Computed values

CdHgSeTe (Pm), +0.8% [001] uniaxial strain by DFT (r2SCAN) -> minimum optical phonon frequency ω_min at the Γ point (imaginary modes negative) 18.54 cm-1